| formula | space group | system | method | remark | result |
|---|---|---|---|---|---|
| BaFe2PAs | I4mm | [100] axis strained uniaxially by -1.5% | MS-PBEl | - | electronic DOS in a window of about ±0.2 eV centered on the Fermi energy 0.580 states/eV per atom; energy relative to the unstrained structure 1.783 meV per atom; longitudinal stress in uniaxial tension (+) or compression (−) -1.992 GPa |
| cubic vacancy-ordered double perovskite Rb2TeI6 | - | - | AM05 | - | E_f -0.75 eV/atom |
| ZrS3 | P2_1/m | 300 K | r2SCAN+rVV10 | - | cubic-to-harmonic force ratio in percent at classical thermal displacements 16; percentage contribution of four-phonon processes to the scattering of heat-carrying phonons 9; off-diagonal contribution to lattice thermal conductivity in percent 1 |
| La3Ag6In5 | Immm | - | r²SCAN | - | DOS at the Fermi level 0.65 per eV per atom |
| Ba2Ti2O5 | P4/mmm | - | r2SCAN+U | - | E_f -3.12 eV/atom |
| Cs2TmLuO4 | P-3m1 | - | r²SCAN | - | in-plane electron effective mass m*ab 0.38 m₀; electron m* (∥ c) 0.82 m₀ |
| NaSbP2S6 | P2_1 | - | r2SCAN shifted to the HSE06 gap | - | nb(589 nm) 2.55; index of refraction at 589 nm along a principal axis tilted 27° from a 2.57; principal refractive index at 589 nm (axis inclined 30° to c) 2.76 |
| Ba2TiMnSe6 | P-3m1 | (0001) biaxial strain, ε = +1.5% | SCAN | not the ground state | electronic DOS in a window of about ±0.2 eV centered on the Fermi energy 0.184 states/eV per atom; spin polarisation near the Fermi level 28.05 %; largest on-site spin moment 3.244 Bohr magnetons |